Task: estimate the r²SCAN+rVV10 result for SrCaCdP2 (Cmc21) (at 600 K).
Answer: frequency below which heat is carried in 100 nm grains (50%) 50 cm-1 and frequency below which heat is carried in 100 nm grains (90%) 162 cm-1

Task: estimate the DFT-r2SCAN result for rhombohedral Gd4Si3S12 (#161) (T/K = 600).
Answer: frequency below which heat is carried in 100 nm grains (50%) 41 cm-1 and frequency below which heat is carried in 100 nm grains (90%) 138 cm-1

Q: What does DFT-r2SCAN give for MgF2 (Pa-3) (at 600 K)?
A: The frequency below which heat is carried in 100 nm grains (50%) is 154 cm-1 and the frequency below which heat is carried in 100 nm grains (90%) is 378 cm-1.

Task: estimate the DFT-r2SCAN result for monoclinic CuMg(SO4)2 (#14) (T/K = 600).
Answer: frequency below which heat is carried in 100 nm grains (50%) 70 cm-1 and frequency below which heat is carried in 100 nm grains (90%) 261 cm-1

Q: What does r²SCAN+U give for lambda-MnO2 (T/K = 600)?
A: The frequency below which heat is carried in 100 nm grains (50%) is 126 cm-1 and the frequency below which heat is carried in 100 nm grains (90%) is 336 cm-1.

Task: estimate the r²SCAN+rVV10 result for rhombohedral K4ZnAs2 (#166) (T/K = 300).
Answer: frequency below which heat is carried in 100 nm grains (50%) 39 cm-1 and frequency below which heat is carried in 100 nm grains (90%) 86 cm-1

Q: What does r²SCAN+rVV10 give for monoclinic PdGeS3 (#12) (T/K = 300)?
A: The frequency below which heat is carried in 100 nm grains (50%) is 88 cm-1 and the frequency below which heat is carried in 100 nm grains (90%) is 156 cm-1.

Task: estimate the DFT-r2SCAN result for cubic BaSr3O4 (#221) (T/K = 300).
Answer: frequency below which heat is carried in 100 nm grains (50%) 86 cm-1 and frequency below which heat is carried in 100 nm grains (90%) 300 cm-1

Task: estimate the DFT-r2SCAN result for monoclinic MgBeS2 (#8) (T/K = 300).
Answer: frequency below which heat is carried in 100 nm grains (50%) 120 cm-1 and frequency below which heat is carried in 100 nm grains (90%) 249 cm-1

Q: What does r²SCAN+U give for tetragonal Li6CoO4 (#137) (T/K = 600)?
A: The frequency below which heat is carried in 100 nm grains (50%) is 99 cm-1 and the frequency below which heat is carried in 100 nm grains (90%) is 400 cm-1.

Task: estimate the DFT-r2SCAN result for orthorhombic K2Li14Pb3O14 (#71) (T/K = 300).
Answer: frequency below which heat is carried in 100 nm grains (50%) 55 cm-1 and frequency below which heat is carried in 100 nm grains (90%) 309 cm-1

Q: What does r²SCAN+U give for tetragonal Zn3Mn9O16 (#115) (T/K = 600)?
A: The frequency below which heat is carried in 100 nm grains (50%) is 87 cm-1 and the frequency below which heat is carried in 100 nm grains (90%) is 336 cm-1.

Q: What does DFT-r2SCAN give for orthorhombic Ca3GaP3 (#64) (T/K = 600)?
A: The frequency below which heat is carried in 100 nm grains (50%) is 55 cm-1 and the frequency below which heat is carried in 100 nm grains (90%) is 164 cm-1.

Q: What does DFT-r2SCAN give for monoclinic SrAl2Si2O8 (#15) (T/K = 300)?
A: The frequency below which heat is carried in 100 nm grains (50%) is 120 cm-1 and the frequency below which heat is carried in 100 nm grains (90%) is 547 cm-1.

Q: What does DFT-r2SCAN give for La4Ge3S12 (R3c) (at 300 K)?
A: The frequency below which heat is carried in 100 nm grains (50%) is 38 cm-1 and the frequency below which heat is carried in 100 nm grains (90%) is 123 cm-1.

Q: What does DFT-r2SCAN give for tetragonal LaYV2O8 (#119) (T/K = 600)?
A: The frequency below which heat is carried in 100 nm grains (50%) is 69 cm-1 and the frequency below which heat is carried in 100 nm grains (90%) is 265 cm-1.

Task: estimate the r²SCAN+U result for rhombohedral La7Mo7O30 (#148) (T/K = 300).
Answer: frequency below which heat is carried in 100 nm grains (50%) 53 cm-1 and frequency below which heat is carried in 100 nm grains (90%) 214 cm-1

Q: What does DFT-r2SCAN give for monoclinic Cu2CdSiSe3S (#8) (T/K = 300)?
A: The frequency below which heat is carried in 100 nm grains (50%) is 37 cm-1 and the frequency below which heat is carried in 100 nm grains (90%) is 76 cm-1.

Q: What does r²SCAN+rVV10 give for orthorhombic SrYAgTe2S (#63) (T/K = 300)?
A: The frequency below which heat is carried in 100 nm grains (50%) is 44 cm-1 and the frequency below which heat is carried in 100 nm grains (90%) is 120 cm-1.

Q: What does DFT-r2SCAN give for tetragonal Ca2SeS (#123) (T/K = 600)?
A: The frequency below which heat is carried in 100 nm grains (50%) is 101 cm-1 and the frequency below which heat is carried in 100 nm grains (90%) is 179 cm-1.

Task: estimate the DFT-r2SCAN result for InTaO4 (C2/m) (at 600 K).
Answer: frequency below which heat is carried in 100 nm grains (50%) 74 cm-1 and frequency below which heat is carried in 100 nm grains (90%) 382 cm-1

Task: estimate the r²SCAN+rVV10 result for monoclinic Rb2Nb3Cl9 (#12) (T/K = 300).
Answer: frequency below which heat is carried in 100 nm grains (50%) 22 cm-1 and frequency below which heat is carried in 100 nm grains (90%) 78 cm-1

Task: estimate the DFT-r2SCAN result for Mg8B5N10I (Imma) (at 600 K).
Answer: frequency below which heat is carried in 100 nm grains (50%) 106 cm-1 and frequency below which heat is carried in 100 nm grains (90%) 295 cm-1

Task: estimate the DFT-r2SCAN result for Na2PtTeO6 (P-31c) (at 600 K).
Answer: frequency below which heat is carried in 100 nm grains (50%) 83 cm-1 and frequency below which heat is carried in 100 nm grains (90%) 161 cm-1